GGA-PBE gives Pb₂HfSnO₆ (space group P4mm) a volume of the unit cell of 144.4 Å³, a number of formula units Z of 1 and a volume per atom of 14.44 Å³.
GGA-PBEsol predicts that Na₂ScBiSe₂S₂ (space group P2/m) has a conventional cell volume of 184.9 Å³, a number of formula units Z of 1 and a volume per atom of 23.11 Å³.
PET-OMAD-S (machine-learned potential) predicts that MoRu₄Al₃ (space group P4/mmm) has a cell volume V (Z = 1) of 107.8 Å³.
r2SCAN meta-GGA predicts that Cd₃Al₂GaBi₃Te₃ (space group Cm) has a conventional cell volume (24 atoms) of 806.3 Å³.